First-principles data

r²SCAN run on SrLaSn2 (space group Pmc21) finished: 5d orbital population per La atom (occupied states) = 2.2, normalized first moment of the occupied La 5d projected density of states about EF = -1.68 eV, 4f orbital population per La atom (occupied states) = 0.1, normalized first moment of the occupied La 4f projected density of states about EF = -1.39 eV, 5s orbital population per Sn atom (occupied states) = 1.5, normalized first moment of the occupied Sn 5s projected density of states about EF = -7.37 eV
r2SCAN+U run on NpO8Rb3Y3 (space group R-3m) finished: 4p orbital population per Rb atom (occupied states) = 5.9, normalized first moment of the occupied Rb 4p projected density of states about the VBM = -11.68 eV, 4d orbital population per Y atom (occupied states) = 1.2, normalized first moment of the occupied Y 4d projected density of states about the VBM = -3.49 eV, 6d orbital population per Np atom (occupied states) = 1.5, normalized first moment of the occupied Np 6d projected density of states about the VBM = -3.92 eV
r2SCAN+rVV10 run on C4H5EuN2O7S (space group P21/c) finished: 2p orbital population per O atom (occupied states) = 4.8, normalized first moment of the occupied O 2p projected density of states about EF = -3.56 eV, 2p orbital population per N atom (occupied states) = 3.6, normalized first moment of the occupied N 2p projected density of states about EF = -5.14 eV, 1s orbital population per H atom (occupied states) = 0.5, normalized first moment of the occupied H 1s projected density of states about EF = -7.30 eV
r2SCAN+rVV10 run on BrCdIO2Pb2 (space group Cm) finished: 2p orbital population per O atom (occupied states) = 5.0, normalized first moment of the occupied O 2p projected density of states about the VBM = -2.49 eV, 5p orbital population per I atom (occupied states) = 5.4, normalized first moment of the occupied I 5p projected density of states about the VBM = -1.78 eV, 4p orbital population per Br atom (occupied states) = 5.6, normalized first moment of the occupied Br 4p projected density of states about the VBM = -2.30 eV